First-principles data

ordered Hg0.25Zn0.75Se in I-42m, bands: hse06, direction: fastest, kelvin: 300, field: 100, length: 50 / ensemble Monte Carlo (on r2SCAN's valleys corrected by HSE06) / maximum drift velocity of electrons 1.81 10⁷ cm/s / field at which electrons reach 90% of their maximum velocity 17 kV/cm / field at the electrons' peak velocity 22 kV/cm / fall of the electrons' velocity between the field of its maximum and twice that field 31 % / drift velocity of electrons at 100 kV/cm 0.83 10⁷ cm/s / mean energy of electrons at 100 kV/cm 1.101 eV
Ba2ZnAs2 in Ibam, bands: hse06, direction: fastest, kelvin: 300, field: 100, length: 50, screening: 0.0246 / ensemble Monte Carlo (on r2SCAN's valleys corrected by HSE06, with an input set by hand) (remark: with an input chosen by hand) / maximum drift velocity of electrons 0.41 10⁷ cm/s / field at which electrons reach 90% of their maximum velocity 46 kV/cm / fall of the electrons' velocity between the field of its maximum and twice that field 17 % / drift velocity of electrons at 100 kV/cm 0.38 10⁷ cm/s / mean energy of electrons at 100 kV/cm 0.305 eV / mean velocity of electrons over their first 50 nm at 100 kV/cm 0.57 10⁷ cm/s